DFT results

Q: What does MACE-MPA-0 (machine-learned potential) give for Mg<sub>3</sub>Ba<sub>3</sub>AsN<sub>2</sub>H<sub>3</sub> in R3?
A: The volume of the unit cell (hexagonal axes, Z = 3) is 693.3 Å³ and the volume per atom is 19.26 Å³.

Task: estimate the DFT (r2SCAN) result for potassium lanthanum palladium oxide (KLaPdO<sub>3</sub>) in C2/m.
Answer: volume of the unit cell (24 atoms) 385.4 Å³

Task: estimate the r2SCAN+D3(BJ) result for Al<sub>3</sub>TeSe<sub>2</sub> in C2/m.
Answer: volume of the unit cell (24 atoms) 659.2 Å³

Q: What does MACE-MPA-0 (machine-learned potential) give for CdSiO<sub>3</sub> in R32?
A: The volume of the unit cell (hexagonal axes, Z = 6) is 314.6 Å³.

Q: What does DFT (PBEsol) give for intermetallic W<sub>5</sub>Mo<sub>7</sub> in P2/m?
A: The volume of the unit cell (12 atoms) is 186.1 Å³ and the volume per atom is 15.51 Å³.

Q: What does vdW-DF-cx give for KSbS<sub>2</sub> in C2/c?
A: The volume of the unit cell is 458.4 Å³, the number of atoms in the cell is 16 and the volume per atom is 28.65 Å³.

Q: What does DFT (r2SCAN) give for NaLi5Sb2 in R-3m?
A: The volume of the unit cell (hexagonal axes) is 447.8 Å³ and the number of formula units Z is 3.

Task: estimate the PBE+D3 result for Si<sub>3</sub>GeO<sub>8</sub> in C2.
Answer: volume of the unit cell 335.5 Å³, number of formula units Z 2 and volume per atom 13.98 Å³